orthorhombic ordered RbLiZn0.5Cd0.5Se2 (space group C222) / vdW-DF-C09 / volume of the unit cell (20 atoms): 495.3 Å³
MgZnGe2O6 (space group Cm) / SevenNet-0 (machine-learned potential) / volume of the unit cell: 228.7 Å³ / number of atoms in the cell: 20
Tl2PdHgI6 (space group C2/m) / r²SCAN / volume of the unit cell: 813.8 Å³ / number of formula units Z: 2 / volume per atom: 40.69 Å³
orthorhombic Pd3AuO4 (space group Cmmm) / r²SCAN / volume of the unit cell (16 atoms): 210.2 Å³ / volume per atom: 13.14 Å³
monoclinic GeBr2F2 (space group C2/c) / r2SCAN+rVV10 / volume of the unit cell: 480.2 Å³ / number of formula units Z: 4
cubic Ni7Ag (space group Fm-3m) / EAM (force field) / volume of the unit cell: 378.7 Å³ / number of atoms in the cell: 32
trigonal arsenic triselenide (space group P-3m1) / PBEsol+D3(BJ) / volume of the unit cell (Z = 1): 109.9 Å³
orthorhombic AgHS (space group Aem2) / PET-OMAD-S+D3(BJ) (machine-learned potential) (remark: doubtful: it relaxed to a cell whose proportions differ from the given one's by over 8%) / volume of the unit cell: 193.5 Å³ / number of formula units Z: 4 / volume per atom: 16.13 Å³
cubic ordered AlAs0.75P0.25 (space group P-43m) / PBE+D2 / volume of the unit cell: 175.1 Å³ / number of atoms in the cell: 8
tetragonal CdSnO2 (space group P4mm) / DFT-LDA / volume of the unit cell (12 atoms): 194.7 Å³
GaAl5P4N2 (space group Cm) / DFT-LDA / volume of the unit cell: 389.1 Å³ / number of formula units Z: 2
tetragonal RbCuC2 (space group P4_2/mmc) / r²SCAN / volume of the unit cell (Z = 2): 199.5 Å³
NbMo2 (space group Fmmm) / r²SCAN / volume of the unit cell (12 atoms): 196.0 Å³ / volume per atom: 16.33 Å³
rhombohedral Na2Zn3Al (space group R-3m) / r²SCAN / volume of the unit cell (hexagonal axes, Z = 3): 335.3 Å³
tetragonal LaCoZnGa2 (space group P4/mmm) / r²SCAN / volume of the unit cell: 95.95 Å³ / number of formula units Z: 1
cubic Ca24Hf3RuO32 (space group Pm-3m) / r²SCAN / volume of the unit cell (Z = 1): 858.6 Å³
Bi2O3 (space group I-43m) / r²SCAN / volume of the unit cell (80 atoms): 1390 Å³
tetragonal Ti2TaTl (space group P4/mmm) / r²SCAN / volume of the unit cell (Z = 1): 74.24 Å³ / volume per atom: 18.56 Å³
tetragonal BeCu2SnTe4 (space group I-4) / r²SCAN / volume of the unit cell: 433.0 Å³ / number of atoms in the cell: 16
orthorhombic TlGaO2 (space group Cmce) / r²SCAN / volume of the unit cell: 569.9 Å³ / number of formula units Z: 8 / volume per atom: 17.81 Å³
tetragonal Fe2CoPd (space group I4/mmm) / GGA-PBEsol / volume of the unit cell (8 atoms): 96.16 Å³
Ba4Sn2Bi5 (space group P2/m) / HSE / volume of the unit cell: 417.4 Å³ / number of formula units Z: 1
hexagonal SrAg2Al3 (space group P6/mmm) / MS0 / volume of the unit cell: 120.7 Å³ / number of formula units Z: 1
monoclinic K3Ta2AsS11 (space group Cc) / rVV10 / volume of the unit cell: 1682 Å³ / number of atoms in the cell: 68 / volume per atom: 24.74 Å³
Pd31Se6 (space group Cmm2) / r2SCAN+rVV10 / volume of the unit cell (74 atoms): 1240 Å³ / volume per atom: 16.76 Å³
Mg3GeZn2O6 (space group P3m1) / GGA-PBEsol / volume of the unit cell (Z = 1): 149.8 Å³
λ-lanthanum borate / HSE / volume of the unit cell (Z = 4): 247.4 Å³
rhombohedral ordered Cd0.5Zn0.5S0.5Se0.5 (space group R3m) / Stillinger-Weber (force field) / volume of the unit cell (hexagonal axes): 1135 Å³ / number of atoms in the cell: 48
monoclinic Sc5ZrN4 (space group C2/m) / r2SCAN+rVV10 / volume of the unit cell: 280.6 Å³ / number of formula units Z: 2
orthorhombic ordered Zn0.25Hg0.75S0.5Te0.25Se0.25 (space group Imm2) / r²SCAN / volume of the unit cell: 878.4 Å³ / number of atoms in the cell: 32
tetragonal YMgIn2 (space group I-42m) / r²SCAN / volume of the unit cell: 801.9 Å³ / number of atoms in the cell: 32 / volume per atom: 25.06 Å³
tetragonal TbCo2B2 (space group I4/mmm) / r²SCAN / volume of the unit cell: 117.8 Å³ / number of atoms in the cell: 10 / volume per atom: 11.78 Å³